formula & space group & method & result \\
\hline
LaCo$_8$P$_5$ & Pmmn & r2SCAN & mean Bader basin volume (La) 19.4 Å³; mean Bader basin volume (Co) 10.3 Å³; mean Bader basin volume (P) 14.0 Å³ \\
WAl6Ge & Pm-3 & r2SCAN & mean Bader basin volume (W) 30.6 Å³; mean Bader basin volume (Al) 11.7 Å³; mean Bader basin volume (Ge) 24.2 Å³ \\
BaZnTiF$_7$ & P2$_1$/c & r2SCAN+U & mean Bader basin volume (Ba) 23.5 Å³; mean Bader basin volume (Zn) 8.5 Å³; mean Bader basin volume (Ti) 8.0 Å³; mean Bader basin volume (F) 13.4 Å³ \\
Nb$_{12}$Zn$_3$Sn & Pmmm & r2SCAN & mean Bader basin volume (Nb) 17.4 Å³; mean Bader basin volume (Zn) 16.2 Å³; mean Bader basin volume (Sn) 21.9 Å³ \\
ScAg7 & Fm-3m & r2SCAN & mean Bader basin volume (Sc) 11.5 Å³; mean Bader basin volume (Ag) 18.7 Å³ \\
BiCuTeO$_6$ & P2/c & r2SCAN+U & mean Bader basin volume (Cu) 12.6 Å³; mean Bader basin volume (Bi) 15.8 Å³; mean Bader basin volume (Te) 8.7 Å³; mean Bader basin volume (O) 14.5 Å³ \\
CoNiSi & Pnma & r2SCAN & mean Bader basin volume (Co) 10.8 Å³; mean Bader basin volume (Ni) 10.7 Å³; mean Bader basin volume (Si) 10.4 Å³ \\
RbCaBiCl$_6$ & P-31c & r2SCAN+rVV10 & mean Bader basin volume (Rb) 29.2 Å³; mean Bader basin volume (Ca) 13.2 Å³; mean Bader basin volume (Bi) 20.3 Å³; mean Bader basin volume (Cl) 37.0 Å³ \\
AgCrHfS$_4$ & Cm & r2SCAN & mean Bader basin volume (Ag) 18.9 Å³; mean Bader basin volume (Cr) 9.8 Å³; mean Bader basin volume (Hf) 11.9 Å³; mean Bader basin volume (S) 25.3 Å³ \\
ScPt$_9$Al$_2$ & P4/mmm & r2SCAN & mean Bader basin volume (Sc) 9.0 Å³; mean Bader basin volume (Pt) 17.9 Å³; mean Bader basin volume (Al) 5.2 Å³ \\
C$_{16}$H$_{21}$AlClN & P-1 & r2SCAN+rVV10 & mean Bader basin volume (N) 11.1 Å³; mean Bader basin volume (H) 6.5 Å³; mean Bader basin volume (Al) 4.9 Å³; mean Bader basin volume (C) 11.3 Å³; mean Bader basin volume (Cl) 34.1 Å³ \\
CePt4P2 & Pnma & r2SCAN & mean Bader basin volume (Ce) 18.3 Å³; mean Bader basin volume (Pt) 18.7 Å³; mean Bader basin volume (P) 13.2 Å³ \\
CsMnInTe$_3$ & C2/c & r2SCAN+rVV10 & mean Bader basin volume (Cs) 41.5 Å³; mean Bader basin volume (Mn) 17.1 Å³; mean Bader basin volume (In) 24.1 Å³; mean Bader basin volume (Te) 49.5 Å³ \\
Sc$_2$Nb$_2$C$_3$ & C2/m & r2SCAN & mean Bader basin volume (Sc) 10.0 Å³; mean Bader basin volume (Nb) 16.4 Å³; mean Bader basin volume (C) 14.3 Å³ \\
Mn2CoRhAs2 & Pm & r2SCAN & mean Bader basin volume (Mn) 11.1 Å³; mean Bader basin volume (Co) 11.9 Å³; mean Bader basin volume (Rh) 16.7 Å³; mean Bader basin volume (As) 17.1 Å³ \\
Hf$_2$Ni$_3$Zn & P4mm & r2SCAN & mean Bader basin volume (Hf) 13.4 Å³; mean Bader basin volume (Ni) 15.1 Å³; mean Bader basin volume (Zn) 14.9 Å³ \\
Mg$_3$Ga$_3$Al & C2/m & r2SCAN & mean Bader basin volume (Mg) 7.5 Å³; mean Bader basin volume (Ga) 33.1 Å³; mean Bader basin volume (Al) 13.8 Å³ \\
La$_3$CuAg$_2$ & Cmmm & r2SCAN & mean Bader basin volume (La) 24.7 Å³; mean Bader basin volume (Cu) 26.0 Å³; mean Bader basin volume (Ag) 29.5 Å³ \\
Sc$_6$Fe$_2$Rh & Immm & r2SCAN & mean Bader basin volume (Sc) 14.6 Å³; mean Bader basin volume (Fe) 25.6 Å³; mean Bader basin volume (Rh) 36.5 Å³ \\
V12PdSn3 & Pmmm & r2SCAN & mean Bader basin volume (V) 12.8 Å³; mean Bader basin volume (Pd) 21.0 Å³; mean Bader basin volume (Sn) 22.5 Å³ \\
La$_2$Pt$_4$Al$_3$Si & P-4m2 & r2SCAN & mean Bader basin volume (La) 20.8 Å³; mean Bader basin volume (Pt) 28.6 Å³; mean Bader basin volume (Al) 7.1 Å³; mean Bader basin volume (Si) 14.1 Å³ \\
Ca$_3$Zn$_2$Al$_7$ & R-3m & r2SCAN & mean Bader basin volume (Ca) 14.5 Å³; mean Bader basin volume (Zn) 22.5 Å³; mean Bader basin volume (Al) 21.2 Å³ \\
Sc$_2$SnO & Pnma & r2SCAN & mean Bader basin volume (Sc) 12.5 Å³; mean Bader basin volume (Sn) 40.3 Å³; mean Bader basin volume (O) 12.5 Å³ \\
Ti2FeCoIr2Ga2 & P-4m2 & r2SCAN & mean Bader basin volume (Ti) 8.8 Å³; mean Bader basin volume (Fe) 12.6 Å³; mean Bader basin volume (Co) 12.4 Å³; mean Bader basin volume (Ir) 20.7 Å³; mean Bader basin volume (Ga) 11.5 Å³ \\